Simulation summary

[SevenNet-l3i5 (machine-learned potential)] Zr3TiB2 (Cm): unit-cell volume (12 atoms) = 192.8 Å³, volume per atom = 16.07 Å³
[r2SCAN+rVV10] TaNb2W2 (I4/mmm): unit-cell volume = 168.9 Å³, number of atoms in the cell = 10